DFT results

| Compound | Space group | Case | Method | Result |
|---|---|---|---|---|
| rocksalt LaTe | Fm3̄m | wavelength: 633, thickness: 10 | DFT (PBEsol) | minimum plasma frequency over polarization directions 4.98 eV; median-to-maximum ratio of the plasma frequencies along the three principal axes 1; reflectivity R(λ = 633 nm) 28 %; localised surface plasmon Q factor (−ε1/ε2) for 633 nm light 0.00; lightness L* 52; red–green coordinate a* 13 |
| Cs8Te | I4/m | - | r2SCAN meta-GGA | minimum plasma frequency over polarization directions 1.60 eV; median-to-maximum ratio of the plasma frequencies along the three principal axes 0.58; solar absorptance of a flat surface 58 %; light transmittance τv of a layer of thickness 200 nm under daylight illumination 18 %; localised surface plasmon Q factor (−ε1/ε2) for 555 nm light 0.00; reflectivity R(λ = 555 nm) 6 % |